First-principles data

MgZn4O5 (space group P3m1), electrons / r2SCAN + SOC / Seebeck coefficient S at T = 900 K and doping concentration 1e+18 cm⁻³ -454 μV/K / Seebeck coefficient S at T = 900 K and doping concentration 1e+19 cm⁻³ -258 μV/K / Seebeck coefficient S at T = 900 K and doping concentration 1e+20 cm⁻³ -88 μV/K
Sr3GaSb (space group C2/m) / r2SCAN+rVV10 / EFG tensor eigenvalue Vzz for Ga -2.71 ×10²¹ V/m² / (Vxx − Vyy)/Vzz at the Ga site 0.22 / magnitude of the Ga quadrupole coupling constant 11.2 MHz / highest-frequency Ga NQR line 5.66 MHz / EFG tensor eigenvalue Vzz for Sb 6.98 ×10²¹ V/m² / (Vxx − Vyy)/Vzz at the Sb site 0.39
PdIn2 (space group I4/mcm), under biaxial strain of +0.8% in the (100) plane / PBEsol / density of states N(E) averaged over approximately EF ± 0.2 eV 0.374 states/eV per atom / E_strain 1.063 meV per atom / average in-plane normal stress (+ tensile, − compressive) 0.983 GPa
La3Mg7Ag4 (space group C2/m) / r2SCAN (remark: metallic, and in good metals electrons carry most of the heat) / B/G 3.57 / vl 3.69 km s⁻¹ / vt 1.67 km s⁻¹ / average sound speed v_avg 1.88 km s⁻¹ / θD 193 K / minimum lattice thermal conductivity 0.46 W m⁻¹ K⁻¹
Cr2ZrTaO8 (space group Cmmm) / r2SCAN+U / Cr-3d N(EF) per eV per Cr atom 0.69 / Zr-4d N(EF) per eV per Zr atom 0.043 / Ta-5d N(EF) per eV per Ta atom 0.036 / O-2p N(EF) per eV per O atom 0.19
WOCl4 (space group I4) / HSE06 / high-frequency dielectric constant ε∞ 3.87 / refractive index n 1.97 / optical birefringence 0.104 / sub-gap reflectivity R 0.106 / electronic part of the polarisability (αel) 16.2 Å³ per formula unit
L21 Co2FeGa / r2SCAN / net spin moment 1.29 μB/atom; vs measured: saturation moment per atom 1.29 μB
Cs3B6H12Se4Br (space group P63mc), V_Se defect, 2b position, fractional coordinates 1/3, 2/3, 0.28 / r2SCAN with HSE06 band edges (remark: further charges may be stable) / donor level (0/+1) above Ev 0.35 eV / donor level (0/+1) below Ec 5.27 eV
Y7ScO12 (space group C2/c) / r2SCAN, harmonic / ω_max (r2SCAN) 630 1/cm / r2SCAN frequency of the softest cell-doubling mode (imaginary shown as negative) 71 1/cm / ratio of the frequencies just above and just below the lowest phonon gap in r2SCAN (1 for a gapless spectrum) 1.05 / harmonic vibrational heat capacity per unit volume at 298 K calculated with r2SCAN 2.284 MJ/(m³·K)
Tl2Cu2Zr3S8 (space group C2/m) / r2SCAN + SOC / spin-orbit-induced spin splitting in the valence band 0.00 meV / coefficient α of the SOC-induced valence-band spin splitting 0.00 eV Å / spin splitting ΔCB 0.00 meV / k-linear conduction-band spin-splitting coefficient 0.00 eV Å
Ge3C (space group R-3m) / GFN1-xTB (tight binding) / lowest optical phonon frequency at Γ (imaginary shown as negative) 42.60 1/cm
Na3Sr2TaO6 (space group C2/m) / r2SCAN / single-axis rms displacement u_rms (Na, 298 K) 0.121 angstrom / single-axis rms displacement u_rms (Sr, 298 K) 0.082 angstrom / single-axis rms displacement u_rms (Ta, 298 K) 0.066 angstrom / single-axis rms displacement u_rms (O, 298 K) 0.084 angstrom
Cs2RhU3O12 (space group R-3m) / r2SCAN / net spin moment 0.00 μB/atom
TiAu2Zn (space group P4/mmm), on the lattice of TiAu2Al / PBEsol / net spin moment 0.20 μB/atom
Sc2Mg2Hf3 (space group Cmmm) / r2SCAN / magnitude of the Mg quadrupole coupling constant 4.37 MHz / highest-frequency Mg NQR line 1.17 MHz
Sr2NiPt3Al4 (space group P-4m2) / r2SCAN / energy width ΔE of the hyperbolic window 0.00 eV / average interband contribution to Im(ε) in the 800–2500 nm range 41